{"compound": "tetragonal NaAg2AsS4", "space_group": "I-42m", "method": "r²SCAN", "bulk modulus [GPa]": 42}
{"compound": "triclinic C5H10N10O2", "space_group": "P-1", "system": "pressurized to 1 GPa", "method": "HSE06+D3", "longest distance from H to its first shell of neighbours [Å]": 1.092, "change in volume [%]": -7.126}
{"compound": "monoclinic K2NbBr2Cl4", "space_group": "C2/m", "method": "HSE06", "calculated least direct gap [eV]": 1.32}
{"compound": "orthorhombic MoZn5 intermetallic", "space_group": "Cmmm", "method": "r²SCAN", "reflectance (450 nm) [%]": 45, "reflectance (550 nm) [%]": 48, "reflectance (633 nm) [%]": 50, "reflectance (650 nm) [%]": 50}
{"compound": "monoclinic C12H8Ca2O6", "space_group": "P2_1/c", "method": "r2SCAN+rVV10", "field gradient Vzz (Ca) [×10²¹ V/m²]": 3.53, "field gradient's asymmetry (Ca)": 0.70, "quadrupole coupling size (Ca) [MHz]": 3.48, "highest NQR line (Ca) [MHz]": 0.707}
{"compound": "tetragonal CoNi4 intermetallic", "space_group": "I4/m", "method": "r²SCAN", "elastic constant (C11) [GPa]": 334, "elastic constant (C12) [GPa]": 160, "elastic constant (C13) [GPa]": 178, "elastic constant (C33) [GPa]": 279, "elastic constant (C44) [GPa]": 151, "elastic constant (C66) [GPa]": 115}
{"compound": "SrMnS2", "space_group": "Cmcm", "method": "r²SCAN", "energy above hull [meV/atom]": 32, "cohesive energy [eV/atom]": 4.49, "density [g/cm³]": 3.68}
{"compound": "tetragonal TaVRu2 intermetallic", "space_group": "P4/mmm", "method": "r²SCAN", "mean interband ε2 from 800 to 2500 nm": 38}
{"compound": "Im-3m Fe(110) on R-3c RhF3(10-14)", "method": "r2SCAN+rVV10", "remark": "this method failed a lab check: work of separation", "work of separation [J/m²]": 3.22}
{"compound": "Magnus' green salt (diamminedichloroplatinum(II))", "method": "r2SCAN+rVV10", "energy above hull [meV/atom]": 62, "cohesive energy [eV/atom]": 3.51, "density [g/cm³]": 3.93, "formation energy with spin-orbit coupling [eV/atom]": -0.563, "expt.": "Pt(NH3)2Cl2 (P-1): formation enthalpy = -467.4 kJ/mol, or -0.4404 eV/atom (298 K, cis isomer); Pt(NH3)2Cl2 (cis, P-1): density = 3.738 g/cm³"}
{"compound": "LaAs3O9", "space_group": "C2221", "method": "r²SCAN", "strongest infrared line [cm-1]": 959, "strongest infrared line's intensity [km/mol]": 1226, "total infrared intensity [km/mol]": 8342, "highest polar longitudinal frequency [cm-1]": 1027}
{"compound": "orthorhombic BaHgGeS4", "space_group": "Ama2", "method": "r2SCAN+rVV10", "mean Bader basin volume (Ba) [Å³]": 26.9, "mean Bader basin volume (Hg) [Å³]": 24.5, "mean Bader basin volume (Ge) [Å³]": 12.6, "mean Bader basin volume (S) [Å³]": 29.9}